LaYPt₄Sn₂ [No. 187] by r²SCAN => 5d-projected local density of states at the Fermi level per eV per lanthanum atom 0.57, 4f-projected local density of states at the Fermi level per eV per lanthanum atom 0.066, 4d-projected local density of states at the Fermi level per eV per yttrium atom 0.46, 5d-projected local density of states at the Fermi level per eV per platinum atom 0.20, 5s-projected local density of states at the Fermi level per eV per tin atom 0.035, 5p-projected local density of states at the Fermi level per eV per tin atom 0.57
SrRhPdBi₂ [No. 11] by r2SCAN+rVV10 => 4d-projected local density of states at the Fermi level per eV per strontium atom 0.32, 4d-projected local density of states at the Fermi level per eV per rhodium atom 0.79, 4d-projected local density of states at the Fermi level per eV per palladium atom 0.22, 6s-projected local density of states at the Fermi level per eV per bismuth atom 0.040, 6p-projected local density of states at the Fermi level per eV per bismuth atom 0.44
Y2NiRh4As3 [P-4m2] by r²SCAN => 4d-projected local density of states at the Fermi level per eV per yttrium atom 0.41, 3d-projected local density of states at the Fermi level per eV per nickel atom 1.23, 4d-projected local density of states at the Fermi level per eV per rhodium atom 0.50, 4s-projected local density of states at the Fermi level per eV per arsenic atom 0.014, 4p-projected local density of states at the Fermi level per eV per arsenic atom 0.21
Sr₄Pd₃P [No. 25] by r²SCAN => 4d-projected local density of states at the Fermi level per eV per strontium atom 0.41, 4d-projected local density of states at the Fermi level per eV per palladium atom 0.11, 3p-projected local density of states at the Fermi level per eV per phosphorus atom 0.32
K₂LiNiCl₆ [No. 166] by r2SCAN+U => 3d-projected local density of states at the Fermi level per eV per nickel atom 0.35, 3p-projected local density of states at the Fermi level per eV per chlorine atom 0.36
PtZnAl4 [I41/amd] by r²SCAN => 5d-projected local density of states at the Fermi level per eV per platinum atom 0.12, 3d-projected local density of states at the Fermi level per eV per zinc atom 0.012, 3p-projected local density of states at the Fermi level per eV per aluminum atom 0.33
U₂Ni₃CuSi₄ [No. 115] by r²SCAN => 6d-projected local density of states at the Fermi level per eV per uranium atom 0.48, 5f-projected local density of states at the Fermi level per eV per uranium atom 1.33, 3d-projected local density of states at the Fermi level per eV per nickel atom 0.38, 3d-projected local density of states at the Fermi level per eV per copper atom 0.12, 3p-projected local density of states at the Fermi level per eV per silicon atom 0.19
Ba₃Zn₂Ga₄ [No. 187] by r²SCAN => 5d-projected local density of states at the Fermi level per eV per barium atom 0.49, 3d-projected local density of states at the Fermi level per eV per zinc atom 0.009, 4s-projected local density of states at the Fermi level per eV per gallium atom 0.013, 4p-projected local density of states at the Fermi level per eV per gallium atom 0.44